DFT results

When CaNiF5 in Immm, no. 71 is calculated with DFT-PBEsol (remark: doubtful: it relaxed to a cell whose proportions differ from the given one's by over 8%), the unit cell volume is 191.1 Å³ and the number of atoms in the cell is 14.
We ran vdW-DF3-opt2 on α-SnS in Pnma, no. 62 and found that its unit cell volume is 195.3 Å³, its number of formula units Z is 4 and its volume per atom is 24.41 Å³.
When MgGaSbTe in R3m, no. 160 is calculated with r2SCAN+rVV10, the unit cell volume (hexagonal axes, 12 atoms) is 371.6 Å³ and the volume per atom is 30.97 Å³.
When Li3MgNi3RuO8 in P2, no. 3 is calculated with r2SCAN+U, the unit cell volume (16 atoms) is 145.9 Å³.
We ran rigid-ion Morse (force field) on Sn2SiGeO8 in Immm, no. 71 and found that its unit cell volume is 248.7 Å³ and its number of formula units Z is 2.
We ran PET-OMat-S (machine-learned potential) on CdZn3Se3Te in P3m1, no. 156 and found that its unit cell volume is 212.5 Å³ and its number of formula units Z is 1.
When Cs2Na2MgZnO4 in C2 is calculated with r2SCAN-L, the unit cell volume is 331.6 Å³ and the number of atoms in the cell is 20.
When Ag2HgTeI2 in Cmc2_1, no. 36 is calculated with HSE06+D3, the unit cell volume is 776.4 Å³ and the number of atoms in the cell is 24.
When CClN in R3m, no. 160 is calculated with DFT (LDA), the unit cell volume (hexagonal axes) is 156.6 Å³, the number of atoms in the cell is 9 and the volume per atom is 17.40 Å³.
We ran PET-MAD-S 1.6+D3(BJ) (machine-learned potential) on SnGeSSe3 in P3m1, no. 156 and found that its unit cell volume (6 atoms) is 141.4 Å³.
When Sb in I4_1/amd, no. 141 is calculated with DFT-r2SCAN, the unit cell volume (4 atoms) is 116.3 Å³ and the volume per atom is 29.07 Å³.
We ran DFT-r2SCAN on Fe3Ga in I4/mmm, no. 139 and found that its unit cell volume (Z = 2) is 97.20 Å³.
When CuCd2AlTe4 in I-4, no. 82 is calculated with DFT-r2SCAN, the unit cell volume is 496.6 Å³, the number of atoms in the cell is 16 and the volume per atom is 31.04 Å³.
When Ga5IrSi3O15 in P21/m is calculated with HSEsol, the unit cell volume (Z = 2) is 538.6 Å³.
When Ni4PdPt4 in I4/mmm is calculated with DFT-r2SCAN, the unit cell volume is 242.6 Å³ and the number of formula units Z is 2.
We ran SevenNet-0 (machine-learned potential) on tetragonal Nb4N3 and found that its unit cell volume is 170.9 Å³ and its number of formula units Z is 2.
We ran DFT-r2SCAN on Co2Sn2Ge in P-4c2, no. 116 and found that its unit cell volume (Z = 4) is 331.0 Å³.
We ran DFT-PBEsol on CoAg3 in Pm-3m, no. 221 and found that its unit cell volume (4 atoms) is 61.09 Å³.
When ThBiSb in I4/mmm, no. 139 is calculated with r2SCAN+rVV10, the unit cell volume (12 atoms) is 369.6 Å³.
When Co4PtAl5 in P4/mmm, no. 123 is calculated with MACE-MPA-0 (machine-learned potential), the unit cell volume is 121.7 Å³ and the number of formula units Z is 1.
We ran MACE-MPA-0 (machine-learned potential) on Hf2GeAs3 in P-4m2, no. 115 and found that its unit cell volume is 111.7 Å³, its number of formula units Z is 1 and its volume per atom is 18.61 Å³.
When MgSn5 in P-62m, no. 189 is calculated with PBEsol+SOC, the unit cell volume (6 atoms) is 152.1 Å³ and the volume per atom is 25.35 Å³.
We ran DFT-HSE06 on Y2GeO5 in C2/c, no. 15 and found that its unit cell volume (Z = 8) is 910.1 Å³.
We ran DFT-HSE06 on MgZnSiO4 in Pnma and found that its unit cell volume (Z = 4) is 293.4 Å³ and its volume per atom is 10.48 Å³.